DFT results

We ran r²SCAN+rVV10 with HSE06 band edges on a Ge dopant on an As site in diarsenic triselenide (C2/m, #12) (lattice site 4i, frac. coords [0.3, 0, 0.86]) and found that its emission width at 300 K (electron capture at charge 0) is 0.24 eV. We ran r²SCAN with HSE06 band edges on a F-site vacancy in Cd(HF)(AsF6)2 (P21/c, #14) (on the 4e position, fractional coordinates 0.35, 0.72, 0.16) (remark: From another starting structure this defect rearranged the whole cell, so a lower form exists, its energies are upper limits, and its levels may be wrong) and found that its emission width at 300 K (hole capture at charge 0) is 0.99 eV. When antisite Sn on the Lu sublattice in pyrochlore lutetium stannate is calculated with r²SCAN with HSE06 band edges, the emission width at 300 K (hole capture at charge -1) is 0.63 eV. We ran HSE06 hybrid DFT on Ru on Si's site in 3C-SiC (F-43m) and found that its emission width at 300 K (electron capture at charge +1) is 0.36 eV. When a Eu dopant on a Li site in Li8N2Te (I41md, #109) (Wyckoff position 8b at (0, 0.15, 0.18)) is calculated with r²SCAN with HSE06 band edges, the emission width at 300 K (electron capture at charge +2) is 0.42 eV. When F on Se's site in wurtzite BeSe (P63mc) is calculated with r²SCAN with HSE06 band edges, the emission width at 300 K (hole capture at charge 0) is 0.51 eV. We ran r²SCAN with HSE06 band edges on Zn on Li's site in CsLiSO4 (Pnma) (remark: The perfect crystal gains by a distortion that a defect or a carrier set off in another calculation, so it is probably unstable at 0 K, and these numbers are for the undistorted form) and found that its emission width at 300 K (hole capture at charge -1) is 0.84 eV. When Ca on In's site in ZnInGaO4 (R3m) is calculated with DD-RSH-CAM (remark: further charges may be stable), the emission width at 300 K (electron capture at charge 0) is 0.68 eV. We ran r²SCAN with HSE06 band edges on O on F's site in K2LiGaF6 (Fm-3m) and found that its emission width at 300 K (hole capture at charge -1) is 0.81 eV. When a F-site vacancy in Ba2InO3F (P4/nmm, #129) is calculated with r²SCAN with HSE06 band edges (remark: further charges may be stable), the emission width at 300 K (hole capture at charge 0) is 0.56 eV. We ran r²SCAN with HSE06 band edges on a C dopant on an O site in β-silver vanadium trioxide (Cm, #8) (crystallographic site 2a located at 0.43, 0, 0.85) and found that its emission width at 300 K (electron capture at charge +2) is 0.42 eV. We ran r²SCAN with HSE06 band edges on an As dopant on a S site in Au3SbS3 (R3c, #161) and found that its emission width at 300 K (electron capture at charge 0) is 0.26 eV.